First-principles data

crystal	symmetry	case	functional	remark	result	lab value
La4Pd3Au	Pmm2	-	r²SCAN	-	plasma frequency 4.20 eV; Fermi-surface rms average of v_F 4.73 ×10⁵ m/s; interconnect figure of merit ρλ 13.8 ×10⁻¹⁶ Ω m²; plasma frequency along the direction where it is lowest 3.35 eV; largest principal plasma frequency 4.98 eV; best-axis ρλ 9.91 ×10⁻¹⁶ Ω m²	-
KLiCeSe3	P21/m	-	r²SCAN+rVV10	-	K 3p electron count per atom (filled states) 6.0; centroid of the occupied K 3p PDOS (E_VBM = 0) -12.91 eV; Ce 5d electron count per atom (filled states) 2.2; Ce 4f electron count per atom (filled states) 1.0; centroid of the occupied Ce 4f PDOS (E_VBM = 0) -0.58 eV; Se 4p electron count per atom (filled states) 4.7	-
Sn2Ir2RhMgY3	Amm2	-	r²SCAN	-	bare intraband plasma frequency ħω_p 3.13 eV; smallest principal Drude plasma energy ħω_p 1.97 eV; energy of the lowest plasmon mode 14.69 eV; fraction of incident sunlight absorbed by an opaque specimen 44 %; T_vis of a 10 nm film 26 %; hyperbolic bandwidth 0.00 eV	-
CrNa2F5	C2/c	-	r²SCAN+U	-	mean atomic volume 13.0 Å3/atom	-
Ti3TaO8	P2	(001) surface, ending in 2 O over Ti, Ti, 2 O, 2 O and Ti, from the bulk band edges	r²SCAN	-	surface IP 4.46 eV	-
Au6ScY	C2/m	-	r²SCAN	-	bare intraband plasma frequency ħω_p 5.46 eV; smallest principal Drude plasma energy ħω_p 4.94 eV; energy of the lowest plasmon mode 11.41 eV; quasi-static Q_LSPR (−ε_1/ε_2) at 633 nm 0.34; fraction of incident sunlight absorbed by an opaque specimen 36 %; T_vis of a 10 nm film 38 %	-
InMn2O5	Pbam	-	r²SCAN+U	-	largest spin magnetic moment in an atom-centered sphere 3.28 μB; average spin splitting within 1 eV below the valence band maximum 0.034 eV; splitting between spin-up and spin-down bands averaged over the bottom 1 eV of empty states 0.014 eV; stabilization energy of the best altermagnetic state over the best competing magnetic state 1.7 meV per magnetic atom	-
KLiO	Cmce	-	r²SCAN	-	E_above_hull 8 meV/atom; cohesive energy per atom 3.32 eV/atom; ρ 2.36 g/cm^3	-
YNbO4	C2/m	-	HSE	-	ρ 4.498 g/cm^3; mean nearest-neighbour (NN) spacing 1.958 angstrom; a 13.44 angstrom; cell parameter along the b axis 3.959 angstrom; lattice parameter c 7.112 angstrom; interaxial angle β in the conventional cell 106.4 deg	YNbO4 (C2/c): density = 5.52 g/cm³
AlGaMgTeSe3	P1	electron transport	r²SCAN + spin-orbit coupling	-	peak τ-scaled power factor σS²/τ at room temperature 6.6 ×10¹⁰ W/(m K² s); peak τ-scaled power factor σS²/τ at 600 K 19 ×10¹⁰ W/(m K² s); peak τ-scaled power factor σS²/τ at 900 K 34 ×10¹⁰ W/(m K² s)	-
Bi3LaO4Br4	Amm2	-	HSE	-	calculated band gap 3.15 eV	-
In2O3 glass	-	W-on-In substitution (W_In), mean value for the sites sampled	HSE	this method failed its lab check; a learned potential made the glass; only 2 of 5 sites gave a value	trap level E_t − E_v (+3/+2) 2.46 eV; trap depth E_c − E_t (+3/+2) -0.31 eV	-
LaCaNS	R3m	-	r²SCAN	-	longitudinal piezoelectric e constant maximised over direction 1.41 C m⁻²; longitudinal piezoelectric d constant maximised over direction 20.5 pC/N; maximum shear piezoelectric response d_shear 38.6 pC/N; magnitude of the hydrostatic piezoelectric coefficient d_h 4.5 pC/N; max. longitudinal piezo voltage constant g 84.0 mV m/N; max. coupling kt² 7.1 %	-
C9H11AlN2	C2/m	-	r²SCAN+rVV10 shifted to the HSE06 gap	-	real part of the refractive index for E ∥ b at 589 nm 1.56; c-axis refractive index at 589 nm 1.87; index of refraction for 589 nm light polarized perpendicular to the bc-plane 1.99	-
awaruite (FeNi3)	-	biaxial ε_∥ = -1.2%, (001) plane	r²SCAN	-	lowest zone-centre optic mode frequency (negative when imaginary) 213.3 1/cm	-
TlPdNpTe3	P21/m	-	r²SCAN+rVV10	-	net magnetic moment μ 0.00 μB/atom	-
InCoLa3	R-3c	-	r²SCAN	-	resistivity–mean free path product along the worst axis 16.5 ×10⁻¹⁶ Ω m²	-
ZnCaSbF	P4/nmm	-	r²SCAN shifted to the HSE06 gap	-	n_⊥c (λ = 589 nm) 3.59; c-axis refractive index at 589 nm 3.17	-
AuMg3N	Pm-3m	-	PET-OMAD-S (machine-learned potential)	-	Hill shear modulus 48.97 GPa; Hill Young's modulus E_H 123.5 GPa; single-crystal elastic constant C11 146.2 GPa; single-crystal elastic constant C12 55.95 GPa; single-crystal elastic constant C44 51.71 GPa; Voigt-Reuss-Hill Poisson ratio ν_VRH 0.261	-
AlInPAs	Pmm2	biaxial ε_∥ = -2.4%, (010) plane	BEEF-vdW	-	mean atomic volume 24.2 Å3/atom	-
NbCu3Te2S2	Cmm2	-	r²SCAN	-	avg. Bader charge (Cu) 0.32 e; avg. Bader charge (Nb) 1.50 e; avg. Bader charge (Te) -0.41 e; avg. Bader charge (S) -0.83 e	-
NiMn2V3P6O24	R3	-	HSE	-	maximum magnitude of the atomic-sphere moment μ(Mn) 4.36 μB; maximum magnitude of the atomic-sphere moment μ(Ni) 1.73 μB; maximum magnitude of the atomic-sphere moment μ(V) 0.82 μB	-
Pd4Ti2HfSb4	I-42m	-	r²SCAN	-	Pugh's ratio B/G 2.78; longitudinal speed of sound 4.55 km s⁻¹; speed of sound (transverse waves) 2.24 km s⁻¹; Debye sound velocity v_D 2.52 km s⁻¹; Debye characteristic temperature 269 K; κ_ph,min 0.65 W/(m·K)	-
CaBa3GeN4	P212121	-	r²SCAN	-	mean atomic volume 20.7 Å3/atom	-
IrTcHf2	Fm-3m	-	r²SCAN	-	imaginary part of the dielectric constant due to interband transitions at 3 eV 19; imaginary part of the dielectric constant due to interband transitions at 5 eV 11	-
MoSSe/platinum diselenide bilayer	-	-	r²SCAN+rVV10 with HSE06 band edges	-	barrier height for electrons going from PtSe2 to MoSSe 0.409 eV	-
MgSi0.125Ge0.875N2	Pna21	random alloy	r²SCAN	-	mixing energy 2.7 meV/atom; regular-solution interaction parameter 0.100 eV per shared site; ρ 4.28 g/cm^3; excess volume relative to Vegard's law 0.0 %	-
NiZrHf2	P4/mmm	-	r²SCAN	-	formation energy -0.19 eV/atom	-
TaIrRhO6	P42nm	-	r²SCAN	-	bulk elastic modulus 267 GPa	-
MoCo2Ru	P4/mmm	-	r²SCAN	-	Fermi-level DOS projected onto Mo 4d orbitals (per eV per Mo atom) 0.40; Fermi-level DOS projected onto Co 3d orbitals (per eV per Co atom) 0.63; Fermi-level DOS projected onto Ru 4d orbitals (per eV per Ru atom) 0.55	-
W3TiN4	Pm-3m	-	r²SCAN	-	net magnetic moment μ 0.00 μB/atom	-
PuPb2Rb3S6	C2/m	-	r²SCAN+rVV10	-	lead electric field gradient (V_zz) -0.95 ×10²¹ V/m²; EFG asymmetry (Pb) 0.05	-